Within DFT (PBEsol), cubic Fe<sub>6</sub>In<sub>2</sub>N in Fm-3m is found to have a ΔE<sub>f</sub> of 0.0 eV per atom.
trigonal Cd<sub>2</sub>STe in P3m1 was studied in HSE06 hybrid DFT, where its theoretical direct gap E<sub>g</sub>,dir equals 0.893 eV.
Within r2SCAN+rVV10, orthorhombic Cs<sub>2</sub>NiP<sub>2</sub> in Cmcm is found to have a ΔE<sub>f</sub> of -0.6 eV per atom.
Within r2SCAN+SOC, YAgZnF6 in P-31c is found to have a spin splitting ΔE<sub>VB</sub> of 0.00 meV, a spin-splitting parameter α of the valence band of 0.00 eV Å, a spin splitting Δ<sub>CB</sub> of 0.00 meV and a CB spin-splitting coefficient α of 0.00 eV Å.
Within r2SCAN meta-GGA, monoclinic Cu<sub>2</sub>CdGeTe<sub>2</sub>S<sub>2</sub> in C2 (T = 300 K) is found to have a phonon frequency below which 50% of the heat is carried for a grain size of 100 nm of 39 1/cm and a phonon frequency below which 90% of the heat is carried for a grain size of 100 nm of 81 1/cm.
trigonal Cs<sub>3</sub>MgZn<sub>2</sub>F<sub>9</sub> in P-3m1 was studied in r2SCAN meta-GGA, where its convex hull distance ΔE<sub>hull</sub> equals 45 meV/atom, its crystal binding energy relative to isolated atoms equals 3.96 eV per atom and its density equals 5.38 g cm⁻³.
trigonal Pt<sub>2</sub>HfO<sub>6</sub> in P-31m was studied in r2SCAN meta-GGA, where its shear modulus equals 99.5 GPa, its Young modulus equals 261 GPa, its transverse contraction ratio equals 0.31, its density equals 10.8 g cm⁻³, its incompressibility K equals 218 GPa and its universal elastic anisotropy (A<sub>U</sub>) equals 1.2.
In experiments on ZrSiO4 (I41/amd), the refractive index is 1.923 (zircon, white light) and the size of the birefringence is 0.059 (zircon, high-type zircon). zircon (ZrSiO<sub>4</sub>) was studied in PBE+D3 (remark: of the electrons alone, at long wavelengths), where its index of refraction equals 2.04 and its refractive index anisotropy (Δn) equals 0.0541.